Pt3Sc5 (P63/mcm) by r2SCAN meta-GGA -> hyperbolic bandwidth 0.00 eV, average interband ε₂ between 800 and 2500 nm 44
Mg4Cu3 (I4/mmm) by r2SCAN meta-GGA -> hyperbolic bandwidth 0.00 eV, average interband ε₂ between 800 and 2500 nm 25
La2Ni3IrSi4 (P4mm) by r2SCAN meta-GGA -> hyperbolic bandwidth 0.00 eV, average interband ε₂ between 800 and 2500 nm 38
Cl8CsPd2 (P2/m) by r2SCAN+rVV10 -> hyperbolic bandwidth 1.30 eV, average interband ε₂ between 800 and 2500 nm 1.7
Ge4Pd3PtY2 (P-4m2) by r2SCAN meta-GGA -> hyperbolic bandwidth 0.00 eV, average interband ε₂ between 800 and 2500 nm 30
NbVW (Cmme) by r2SCAN meta-GGA -> hyperbolic bandwidth 0.00 eV, average interband ε₂ between 800 and 2500 nm 48
LaRhPd2Al4 (R-3m) by r2SCAN meta-GGA -> hyperbolic bandwidth 0.00 eV, average interband ε₂ between 800 and 2500 nm 36